{"formula": "orthorhombic Ca2Si", "sg": "Pnma", "xc": "DFT (r2SCAN)", "pressure derivative of the highest mode frequency [cm-1/GPa]": 8.1, "Grüneisen parameter of the highest-frequency mode": 1.14, "minimum of −∂ln ωi/∂ln V over modes with ωi ≥ 50 cm-1": -0.1, "bulk modulus B [GPa]": 38}
{"formula": "Mg3Nb6O11", "sg": "P-3m1", "xc": "DFT (r2SCAN)", "pressure derivative of the highest mode frequency [cm-1/GPa]": 4.3, "Grüneisen parameter of the highest-frequency mode": 1.21, "minimum of −∂ln ωi/∂ln V over modes with ωi ≥ 50 cm-1": -0.67, "bulk modulus B [GPa]": 197}
{"formula": "La6PtO12", "sg": "R-3", "xc": "DFT (r2SCAN)", "pressure derivative of the highest mode frequency [cm-1/GPa]": 4.6, "Grüneisen parameter of the highest-frequency mode": 0.94, "minimum of −∂ln ωi/∂ln V over modes with ωi ≥ 50 cm-1": 0.65, "bulk modulus B [GPa]": 125}
{"formula": "monoclinic yttrium niobate", "xc": "DFT (r2SCAN)", "pressure derivative of the highest mode frequency [cm-1/GPa]": 2.8, "Grüneisen parameter of the highest-frequency mode": 0.51, "minimum of −∂ln ωi/∂ln V over modes with ωi ≥ 50 cm-1": -0.84, "bulk modulus B [GPa]": 148}
{"formula": "Y6TaO12", "sg": "R-3", "xc": "DFT (r2SCAN)", "remark": "In frozen waves, with the same functional and other k-points, the mode nearest to the one at 87 cm⁻¹ lies at 117, so that frequency is doubtful", "pressure derivative of the highest mode frequency [cm-1/GPa]": 5.2, "Grüneisen parameter of the highest-frequency mode": 1.12, "minimum of −∂ln ωi/∂ln V over modes with ωi ≥ 50 cm-1": 1.03, "bulk modulus B [GPa]": 163}
{"formula": "Ba4ZrRu3O12", "sg": "R-3m", "xc": "DFT (r2SCAN)", "pressure derivative of the highest mode frequency [cm-1/GPa]": 8.8, "Grüneisen parameter of the highest-frequency mode": 1.44, "minimum of −∂ln ωi/∂ln V over modes with ωi ≥ 50 cm-1": 0.18, "bulk modulus B [GPa]": 131}
{"formula": "LaAg2Si2", "sg": "I4/mmm", "xc": "DFT (r2SCAN)", "pressure derivative of the highest mode frequency [cm-1/GPa]": 6.7, "Grüneisen parameter of the highest-frequency mode": 1.55, "minimum of −∂ln ωi/∂ln V over modes with ωi ≥ 50 cm-1": 1.55, "bulk modulus B [GPa]": 97}
{"formula": "antiperovskite Nd3InN", "sg": "Pm-3m", "xc": "DFT (r2SCAN)", "pressure derivative of the highest mode frequency [cm-1/GPa]": 8.3, "Grüneisen parameter of the highest-frequency mode": 1.87, "minimum of −∂ln ωi/∂ln V over modes with ωi ≥ 50 cm-1": 0.3, "bulk modulus B [GPa]": 81}
{"formula": "Ag3Zn2F7", "sg": "I4/mmm", "xc": "DFT (r2SCAN)", "pressure derivative of the highest mode frequency [cm-1/GPa]": 13.1, "Grüneisen parameter of the highest-frequency mode": 2.38, "minimum of −∂ln ωi/∂ln V over modes with ωi ≥ 50 cm-1": -0.4, "bulk modulus B [GPa]": 86}